Calculated properties

Within r2SCAN+rVV10 with HSE06 band edges, Cmcm ZrSi2(021) on Pm-3m CsAu(110) (remark: this method failed a lab check: a barrier's change between two metals on one substrate) is found to have a φBn of -0.124 eV and a φBp of 1.19 eV.
Within r²SCAN, CoRu₃ (Pmmn, orthorhombic) is found to have a shear modulus G of 152 GPa and a Young's modulus E of 387 GPa.
Within r²SCAN, HfTiMnIr (F-43m, cubic) is found to have a n(Ir 5d) per atom summed over filled states of 7.9 and a centroid of the occupied Ir 5d PDOS (EF = 0) of -4.08 eV.
Within HSE06 + SOC, the Ge–Al₀.₆₂₅Ga₀.₃₇₅As₀.₆₈₇₅P₀.₃₁₂₅ heterointerface, (110) orientation, at the in-plane lattice constant of Ge is found to have a valence band offset (Ge relative to Al₀.₆₂₅Ga₀.₃₇₅As₀.₆₈₇₅P₀.₃₁₂₅) of 1.089 eV, a calculated energy gap of Ge of 0.716 eV and a calculated energy gap of Al₀.₆₂₅Ga₀.₃₇₅As₀.₆₈₇₅P₀.₃₁₂₅ of 1.968 eV.
Within r2SCAN, from the optical spectrum, HfTaC (Pnma) is found to have a plasma frequency of the Drude term of 3.85 eV.
Within r²SCAN, rock-salt LaO (Fm-3m) is found to have a 400–700 nm absorption cross section per volume of a sphere in water in the small-particle limit of 61 μm²/μm³ and a 700–1350 nm absorption cross section per volume of a sphere in water in the small-particle limit of 5.2 μm²/μm³.
Within r2SCAN+rVV10, amorphous Si54La40Ti6 oxide (remark: a learned potential made the glass; this method failed its lab check; its conductivities tend to be low) is found to have a κAF at 100 K of 0.355 W m-1 K-1, a κAF at 150 K of 0.467 W m-1 K-1, a κAF at 200 K of 0.543 W m-1 K-1, a κAF at 250 K of 0.597 W m-1 K-1, a κAF at 400 K of 0.692 W m-1 K-1 and a κAF at 500 K of 0.726 W m-1 K-1.
Within r²SCAN, a neutral vacant Ir site in BaIr₂In₉ (P6/mmm, hexagonal) (Ir-rich) is found to have a formation energy of 1.37 eV.